Simulation summary

[r²SCAN+rVV10] B1 BaO: net spin moment = 0.00 Bohr magnetons per atom
[r²SCAN] HfSb in P213: net spin moment = 0.00 Bohr magnetons per atom
[r²SCAN] UOs₃Si₂ in P6/mmm (remark: the magnetic order is undecided): net spin moment = 0.28 Bohr magnetons per atom
[r²SCAN] ThSiO4 in I41/a: net spin moment = 0.00 Bohr magnetons per atom